Computed values

We ran PET-OMAD-S (machine-learned potential) on Hf3TaC4 (Pm-3m, #221) and found that its direction-averaged CLTE at 300 K is 5.980 10⁻⁶/K, its Grüneisen constant γ at 300 K is 1.725, its heat capacity at 300 K under constant pressure is 152.00 J/(mol K) and its entropy at 298.15 K is 161.76 J/(mol K).
We ran GGA-PBEsol on In2AlN3 (P-3m1, #164) and found that its entropy at 298.15 K is 120.60 J/(mol K).
We ran PBEsol, harmonic, at constant volume on Sc3AlBr3 (Pm-3m, #221) (element: Sc) and found that its harmonic C_v(298 K) from PBEsol is 163.8 J/(mol K).
When Zr2HfC3 (I4/mmm) is calculated with PET-OMAD-S (machine-learned potential), the lowest Γ-point phonon frequency excluding acoustic modes (imaginary reported as negative) is 133.8 cm⁻¹, the direction-averaged CLTE at 300 K is 4.415 10⁻⁶/K, the Grüneisen constant γ at 300 K is 1.190, the heat capacity at 300 K under constant pressure is 115.38 J/(mol K) and the entropy at 298.15 K is 114.18 J/(mol K).
When ordered KMg0.5Zn0.5F3 (Fm-3m, #225) is calculated with PET-OMAD-S (machine-learned potential), the direction-averaged CLTE at 300 K is 17.68 10⁻⁶/K, the Grüneisen constant γ at 300 K is 1.404, the heat capacity at 300 K under constant pressure is 113.15 J/(mol K) and the entropy at 298.15 K is 138.40 J/(mol K).
We ran r2SCAN, harmonic on SrPd3Zn2 (P6/mmm) (at: L) and found that its r2SCAN first phonon gap ω_top/ω_bottom (no gap = 1) is 1.06, its DFT-r2SCAN zero point energy is 24.8 meV/atom, its DFT (r2SCAN) vibrational entropy at T = 298 K is 232.8 J/(mol K) and its DFT-r2SCAN frequency ω_min of the softest mode at the high-symmetry point L (imaginary values written as negative) is 35 cm⁻¹.
We ran GGA-PBEsol on L21 ZrCu2In and found that its lowest Γ-point phonon frequency excluding acoustic modes (imaginary reported as negative) is 135.3 cm⁻¹, its direction-averaged CLTE at 300 K is 12.16 10⁻⁶/K, its Grüneisen constant γ at 300 K is 1.932, its heat capacity at 300 K under constant pressure is 98.76 J/(mol K) and its entropy at 298.15 K is 149.52 J/(mol K).
We ran PET-OMAD-S (machine-learned potential) on chalcopyrite CuInTe2 and found that its lowest Γ-point phonon frequency excluding acoustic modes (imaginary reported as negative) is 46.39 cm⁻¹, its direction-averaged CLTE at 300 K is 7.559 10⁻⁶/K, its Grüneisen constant γ at 300 K is 0.815, its heat capacity at 300 K under constant pressure is 97.24 J/(mol K) and its entropy at 298.15 K is 175.88 J/(mol K). In the lab, it shows a linear thermal expansion coefficient of 7.1 10⁻⁶/K (chalcopyrite, 300 K) and a standard entropy of 180.8 J/(mol K) (298 K, integrated from measured Cp, low-temperature calorimetry).
We ran PET-OMAD-S (machine-learned potential) on 2H-GaP and found that its entropy at 298.15 K is 54.70 J/(mol K). Measurements on GaP (cubic, F-43m) find a standard entropy of 52.3 J/(mol K) (298 K).
When BiInTe2 (R-3m, #166) (temperature: 300) is calculated with PET-OMAD, anharmonic (SCPH), at 300 K (on a structure that the potential relaxed and DFT didn't), the V(300 K) from SCPH with an ML potential is 32.48 Å^3/atom and the MLP-based SCPH phonon entropy S_ph at 300 K is 210.4 J/(mol K).
We ran GGA-PBE on CsCl-type IrAl (2.5 GPa) and found that its direction-averaged CLTE at 300 K is 7.941 10⁻⁶/K, its Grüneisen constant γ at 300 K is 2.086, its heat capacity at 300 K under constant pressure is 45.74 J/(mol K) and its entropy at 298.15 K is 55.78 J/(mol K).
When PbLuInS4 (Pnma, #62) (element: Pb) is calculated with a learned potential, harmonic, at constant volume, on a structure that the potential relaxed and DFT didn't, the harmonic heat capacity at 298 K by a learned potential is 162.4 J/(mol K).